DFT results

We ran PBEsol+SOC on BaCuSn2 (Cmcm) and found that its relative increase in electrical resistivity with temperature at room temperature is 0.34 % per K, its 77 K resistivity is 8.2 μΩ·cm, its resistivity of a 8 nm nanowire along the most favorable of the three axes at room temperature is 47 μΩ·cm, its current-weighted electron mean free path at room temperature is 6.4 nm, its Drude relaxation time at room temperature is 8.8 fs and its Wiedemann–Franz estimate of κ_e at room temperature is 20 W m-1 K-1.

We ran r2SCAN on orthorhombic neodymium diantimonide (NdSb2) (Cmce) and found that its relative increase in electrical resistivity with temperature at room temperature is 0.34 % per K, its 77 K resistivity is 8.1 μΩ·cm, its resistivity of a 8 nm nanowire along the most favorable of the three axes at room temperature is 28 μΩ·cm, its current-weighted electron mean free path at room temperature is 8.5 nm, its Drude relaxation time at room temperature is 8.3 fs and its Wiedemann–Franz estimate of κ_e at room temperature is 19 W m-1 K-1.

We ran r2SCAN on cubic MgAgZn4 (F-43m) and found that its relative increase in electrical resistivity with temperature at room temperature is 0.35 % per K, its 77 K resistivity is 2.0 μΩ·cm, its resistivity of a 8 nm nanowire along the most favorable of the three axes at room temperature is 26 μΩ·cm, its current-weighted electron mean free path at room temperature is 13 nm, its Drude relaxation time at room temperature is 11 fs and its Wiedemann–Franz estimate of κ_e at room temperature is 66 W m-1 K-1.

We ran PBEsol+SOC on orthorhombic Ba2IrO3 (Immm) and found that its relative increase in electrical resistivity with temperature at room temperature is 0.41 % per K, its 77 K resistivity is 2.1 μΩ·cm, its resistivity of a 8 nm nanowire along the most favorable of the three axes at room temperature is 6.8 μΩ·cm, its current-weighted electron mean free path at room temperature is 18 nm, its Drude relaxation time at room temperature is 37 fs and its Wiedemann–Franz estimate of κ_e at room temperature is 46 W m-1 K-1.

We ran PBEsol+SOC on BaPtSn (P213) and found that its relative increase in electrical resistivity with temperature at room temperature is 0.34 % per K, its 77 K resistivity is 11 μΩ·cm, its resistivity of a 8 nm nanowire along the most favorable of the three axes at room temperature is 99 μΩ·cm, its current-weighted electron mean free path at room temperature is 12 nm, its Drude relaxation time at room temperature is 23 fs and its Wiedemann–Franz estimate of κ_e at room temperature is 15 W m-1 K-1.

When rhombohedral Ca3Ni7Zn2 (R-3m) is calculated with r2SCAN, the relative increase in electrical resistivity with temperature at room temperature is 0.36 % per K, the 77 K resistivity is 5.1 μΩ·cm, the resistivity of a 8 nm nanowire along the most favorable of the three axes at room temperature is 48 μΩ·cm, the current-weighted electron mean free path at room temperature is 5.8 nm, the Drude relaxation time at room temperature is 19 fs and the Wiedemann–Franz estimate of κ_e at room temperature is 21 W m-1 K-1.

We ran PBEsol+SOC on tetragonal BaZn2Sn2 (P4/nmm) and found that its relative increase in electrical resistivity with temperature at room temperature is 0.34 % per K, its 77 K resistivity is 4.6 μΩ·cm, its resistivity of a 8 nm nanowire along the most favorable of the three axes at room temperature is 38 μΩ·cm, its current-weighted electron mean free path at room temperature is 11 nm, its Drude relaxation time at room temperature is 11 fs and its Wiedemann–Franz estimate of κ_e at room temperature is 34 W m-1 K-1.

We ran r2SCAN on PdAl2 (Fm-3m) and found that its relative increase in electrical resistivity with temperature at room temperature is 0.38 % per K, its 77 K resistivity is 0.90 μΩ·cm, its resistivity of a 8 nm nanowire along the most favorable of the three axes at room temperature is 16 μΩ·cm, its current-weighted electron mean free path at room temperature is 13 nm, its Drude relaxation time at room temperature is 11 fs and its Wiedemann–Franz estimate of κ_e at room temperature is 120 W m-1 K-1.

When HfNi4As2 (P42/mnm) is calculated with r2SCAN, the relative increase in electrical resistivity with temperature at room temperature is 0.36 % per K, the 77 K resistivity is 8.0 μΩ·cm, the resistivity of a 8 nm nanowire along the most favorable of the three axes at room temperature is 44 μΩ·cm, the current-weighted electron mean free path at room temperature is 2.9 nm, the Drude relaxation time at room temperature is 8.8 fs and the Wiedemann–Franz estimate of κ_e at room temperature is 15 W m-1 K-1.

When hexagonal YMgIn (P-62m) is calculated with r2SCAN, the relative increase in electrical resistivity with temperature at room temperature is 0.35 % per K, the 77 K resistivity is 6.4 μΩ·cm, the resistivity of a 8 nm nanowire along the most favorable of the three axes at room temperature is 45 μΩ·cm, the current-weighted electron mean free path at room temperature is 26 nm, the Drude relaxation time at room temperature is 47 fs and the Wiedemann–Franz estimate of κ_e at room temperature is 20 W m-1 K-1.

We ran r2SCAN on cubic Er4Sb3 (I-43d) and found that its relative increase in electrical resistivity with temperature at room temperature is 0.34 % per K, its 77 K resistivity is 25 μΩ·cm, its resistivity of a 8 nm nanowire along the most favorable of the three axes at room temperature is 140 μΩ·cm, its current-weighted electron mean free path at room temperature is 2.1 nm, its Drude relaxation time at room temperature is 7.1 fs and its Wiedemann–Franz estimate of κ_e at room temperature is 6.1 W m-1 K-1.

When rhombohedral Ir3Cu (R-3m) is calculated with PBEsol+SOC, the relative increase in electrical resistivity with temperature at room temperature is 0.36 % per K, the 77 K resistivity is 1.3 μΩ·cm, the resistivity of a 8 nm nanowire along the most favorable of the three axes at room temperature is 12 μΩ·cm, the current-weighted electron mean free path at room temperature is 8.1 nm, the Drude relaxation time at room temperature is 12 fs and the Wiedemann–Franz estimate of κ_e at room temperature is 84 W m-1 K-1.